crystal  symmetry  method  remark  result
MoCoPt6  No. 123  PBEsol  not the ground state  volume of the conventional unit cell 116.3 Å³; number of atoms in the cell 8
Mn2GaS4  Fd-3m  HSE06  not the ground state  conventional cell volume 1081 Å³; number of formula units Z 8; volume per atom 19.30 Å³
ScRuFe2O6  No. 146  PBE  -  conventional cell volume (hexagonal axes) 324.3 Å³; number of atoms in the cell 30
hexagonal diamond Si  -  PBE  -  conventional cell volume (4 atoms) 81.68 Å³
K3Na2AuO2Te  No. 115  TM  -  unit cell volume 237.6 Å³; number of formula units Z 1
WI3  No. 193  r²SCAN+U+rVV10  -  volume of the unit cell 297.8 Å³; number of formula units Z 2
BiCd2O2(PO4)  No. 36  r2SCAN  -  volume of the unit cell (40 atoms) 536.4 Å³
RhAs3  Im-3  HSEsol  -  unit cell volume (32 atoms) 591.0 Å³
Ca2MgRh2Sn3  Cm  r2SCAN  -  volume of the unit cell (Z = 2) 353.9 Å³
Zr3CoAl5  No. 164  r2SCAN  -  volume of the conventional unit cell 305.6 Å³; number of formula units Z 2
ScPdAu2  I4/mmm  r2SCAN  -  cell volume 136.1 Å³; number of formula units Z 2
CsTaN2  No. 122  HSE06  -  volume of the unit cell (Z = 4) 340.8 Å³